Simulation summary

With rSCAN, we obtain for LuCdSn in F-43m a volume of the conventional unit cell (Z = 4) of 313.4 Å³.